DFT results

Calculations on SnCuNb in Pnma, orthorhombic with r2SCAN+D3(BJ)-ATM yield a unit cell volume of 202.8 Å³ and a number of atoms in the cell of 12.
Calculations on nickel monoxide in R3̄m, rhombohedral with PBE+U yield a unit cell volume (hexagonal axes) of 57.36 Å³ and a number of atoms in the cell of 6.
Calculations on CdHgSTe in R3m, rhombohedral with LDA yield a unit cell volume (hexagonal axes, 12 atoms) of 345.3 Å³.
With PBEsol, we obtain for scheelite LuNbO4 in I41/a a conventional cell volume (24 atoms) of 280.9 Å³.
Calculations on AlGaP₂ in P4̄m2, tetragonal with PBE yield a volume of the unit cell of 83.49 Å³ and a number of formula units Z of 1.
Calculations on naquite (iron monosilicide) with r2SCAN yield a cell volume (Z = 4) of 85.45 Å³.
Calculations on HfVNbN3 in I4mm with MACE-MPA-0 (machine-learned potential) (remark: not the ground state) yield a volume of the conventional unit cell (Z = 2) of 128.6 Å³ and a volume per atom of 10.72 Å³.
Calculations on Cu₆NiRh in P4/mmm, tetragonal with GAM yield a unit-cell volume (8 atoms) of 101.0 Å³ and a volume per atom of 12.62 Å³.